First-principles data

1. Cs₂CaCd₂S₄ (space group C2/m): MACE-MPA-0 (machine-learned potential) formation energy per atom -1.18 eV per atom
2. SrNi2Si (space group R-3m): r2SCAN Allen-Dynes logarithmic average frequency ωln calculated with the r2SCAN functional 18.8 meV, λ⟨ω²⟩ (r2SCAN) 159 meV²
3. Bi₆MgO₈(SO₄)₂ (space group C2), nitrogen substituting for oxygen (NO), 4c position, (x, y, z) = (0.12, 0.68, 0.17): r2SCAN with HSE06 band edges zero-phonon transition energy for electron capture by the q = 0 defect 2.93 eV, reorganization energy for electron capture by the q = 0 defect 1.21 eV, mean energy of the phonons coupled to electron capture by a center of charge 0 70 meV, Huang–Rhys factor (lower bound) for electron capture in the 0 charge state 17.3, classical ΔEb for nonradiative electron capture at charge 0 0.61 eV, free-to-bound emission peak (radiative electron capture, initial q = 0) 1.72 eV
4. Ni2B (space group I4/mcm): r2SCAN G-modulus 114 GPa, Young's modulus (Y) 300 GPa
5. Sc₂FeAu (space group P4/mmm): r2SCAN Sc local moment -0.32 Bohr magnetons, Fe local moment 2.28 Bohr magnetons
6. Bi₂Te₂Se₀.₁₃₃S₀.₈₆₇ (space group R3̄m), configurationally random alloy: r2SCAN+rVV10 mean nearest-neighbor Bi–Se bond distance 3.07 Å, mean nearest-neighbor Bi–S bond distance 3.01 Å
7. NbTcS₄ (space group Pm): r2SCAN+rVV10 electron effective mass along b 1.8 m₀, me* at 2° from a 3.7 m₀, effective mass of electrons at an angle of 2° to the normal of the ab plane 37 m₀
8. BaFe2S4 (space group P4/nbm): r2SCAN ρ_calc 3.60 g/cc, energy relative to the most stable decomposition products -54 meV per atom, cohesive energy per atom 4.49 eV per atom